First-principles data

[r2SCAN+rVV10 and r2SCAN] hexagonal BN: electron Fröhlich coupling constant = 0.564, binding energy of the electron polaron = 98 meV, electron effective mass including polaronic renormalisation = 0.74 mₑ, αh = 0.857, h⁺ polaron binding energy = 151 meV, hole polaron effective mass = 2.3 mₑ
[DFT (r2SCAN)] strontium gallium niobium oxide Sr2GaNbO6 in I4/m: electron Fröhlich coupling constant = 3.83, binding energy of the electron polaron = 298 meV, electron effective mass including polaronic renormalisation = 5.8 mₑ, αh = 3.79, h⁺ polaron binding energy = 294 meV
[r2SCAN+rVV10 and r2SCAN] potassium gold sulfide K4Au6S5 in P-62c: electron Fröhlich coupling constant = 1.12, binding energy of the electron polaron = 20 meV, electron effective mass including polaronic renormalisation = 0.38 mₑ, αh = 3.89, h⁺ polaron binding energy = 72 meV, hole polaron effective mass = 13 mₑ
[DFT (r2SCAN)] CaMg2S3 in P-3m1: electron Fröhlich coupling constant = 1.67, binding energy of the electron polaron = 81 meV, electron effective mass including polaronic renormalisation = 0.71 mₑ, αh = 2.01, h⁺ polaron binding energy = 98 meV, hole polaron effective mass = 1.1 mₑ
[DFT (r2SCAN)] zinc indium gallium oxide Zn4InGaO7 in P63/mmc: electron Fröhlich coupling constant = 1.00, binding energy of the electron polaron = 64 meV, electron effective mass including polaronic renormalisation = 0.26 mₑ, αh = 3.87, h⁺ polaron binding energy = 259 meV, ⟨ħω_LO⟩ = 63 meV
[DFT (r2SCAN)] La2CF2 in P-3m1: electron Fröhlich coupling constant = 1.95, binding energy of the electron polaron = 108 meV, electron effective mass including polaronic renormalisation = 1.1 mₑ, αh = 4.90, h⁺ polaron binding energy = 284 meV, ⟨ħω_LO⟩ = 54 meV
[DFT (r2SCAN)] sodium copper oxide NaCuO2 in C2/m: electron Fröhlich coupling constant = 1.48, binding energy of the electron polaron = 81 meV, electron effective mass including polaronic renormalisation = 1.2 mₑ, αh = 2.45, h⁺ polaron binding energy = 138 meV, hole polaron effective mass = 5.5 mₑ
[DFT (r2SCAN)] cobalt gold sulfide CoAuS2 in R-3m: electron Fröhlich coupling constant = 0.013, binding energy of the electron polaron = 0.30 meV, electron effective mass including polaronic renormalisation = 0.52 mₑ, αh = 0.018, h⁺ polaron binding energy = 0.41 meV, hole polaron effective mass = 1.1 mₑ
[DFT (r2SCAN)] NdCuO2 in R-3m: electron Fröhlich coupling constant = 1.86, binding energy of the electron polaron = 88 meV, electron effective mass including polaronic renormalisation = 0.93 mₑ, αh = 3.20, h⁺ polaron binding energy = 154 meV, hole polaron effective mass = 4.3 mₑ
[DFT (r2SCAN)] ZnBa3ON2 in P4/mmm: electron Fröhlich coupling constant = 2.59, binding energy of the electron polaron = 95 meV, electron effective mass including polaronic renormalisation = 1.1 mₑ, ⟨ħω_LO⟩ = 36 meV
[r2SCAN+rVV10 and r2SCAN] Hg2GeSe4 in I-4: electron Fröhlich coupling constant = 0.448, binding energy of the electron polaron = 6.9 meV, electron effective mass including polaronic renormalisation = 0.097 mₑ, αh = 1.06, h⁺ polaron binding energy = 16 meV, hole polaron effective mass = 0.63 mₑ
[DFT (r2SCAN)] SrHBr in P4/nmm: electron Fröhlich coupling constant = 2.56, binding energy of the electron polaron = 102 meV, electron effective mass including polaronic renormalisation = 0.89 mₑ, αh = 3.34, h⁺ polaron binding energy = 139 meV, hole polaron effective mass = 2.4 mₑ